NaFeGe2O6 pyroxene by r2SCAN (remark: not the ground state) => cell volume V (40 atoms) 470.8 Å³
C13H9ClO4 (P2_1, no. 4) by r2SCAN+rVV10 => volume of the conventional unit cell (Z = 2) 540.0 Å³
Fr2PuF6 (P-3m1) by r2SCAN => cell volume V 196.4 Å³, number of atoms in the cell 9, volume per atom 21.82 Å³
HgGaSeI (P3m1, no. 156) by rVV10 => volume of the conventional unit cell 123.6 Å³, number of formula units Z 1, volume per atom 30.90 Å³